Computed values

| Crystal | Space group | Method | Result |
|---|---|---|---|
| Co4Pt3Pd | Pmmm, #47 | PET-OMat-S (machine-learned potential) | cell volume 107.2 Å³; number of formula units Z 1 |
| Rb2PdF2Br2 | Pmm2, #25 | r²SCAN | cell volume 194.1 Å³; number of formula units Z 1 |
| CdHfO3 | R-3, #148 | vdW-DF3-opt1 | cell volume (hexagonal axes) 393.2 Å³; number of atoms in the cell 30 |
| CdPbHg4Se2Te4 | C2, #5 | r²SCAN | cell volume 777.9 Å³; number of formula units Z 2; volume per atom 32.41 Å³ |
| Hf4CO3 | P4/mmm, #123 | r²SCAN | cell volume 95.26 Å³; number of atoms in the cell 8; volume per atom 11.91 Å³ |
| K2TaNb5O16 | P1, #1 | r²SCAN | cell volume 317.1 Å³; number of atoms in the cell 24; volume per atom 13.21 Å³ |
| ordered ZrW0.5Mo1.5 | R-3m, #166 | GGA-PBEsol | cell volume (hexagonal axes) 322.6 Å³; number of atoms in the cell 18 |
| ScMgNi | I4mm, #107 | r²SCAN | cell volume (6 atoms) 107.3 Å³ |